DFT results

Hf2FePtSb2 (I-42d) (at 600 K) was studied in DFT-r2SCAN, where its lattice contribution to the thermal conductivity equals 4.8 W/(m K), its isotopically pure lattice thermal conductivity equals 4.8 W/(m K), its lattice thermal conductivity at a grain size of 100 nm equals 3.3 W/(m K), its lattice thermal diffusivity (D_lat) equals 2.3 mm²/s, its CV/V equals 2.06 MJ/(m³ K) and its anharmonic phonon line width in % of frequency (heat-capacity-weighted average) equals 1.2.
AlSCl (C2/m) was studied in HSE06+BSE, where its binding energy of the lowest Q = 0 exciton equals 0.704 eV and its refractive index n at 589 nm with electron-hole interaction equals 2.080.
the nickel tin germanide NiSnGe (Pnma) was studied in DFT-r2SCAN, where its ε1 at 633 nm equals -0.87 and its dielectric loss factor ε″ at 633 nm wavelength equals 39.
Within r2SCAN+U and HSE06, FeIn(AsO4)2 (I-4m2) is found to have a C11 of 243 GPa, a C12 of 72.9 GPa, a C13 of 129 GPa, a C33 of 369 GPa, a C44 of 66.2 GPa and a C66 of 34.8 GPa.